ZnVO2(PO4) (P1) | TASK | excess of the minimum direct energy gap over E_g (DFT, TASK functional) 0.09 eV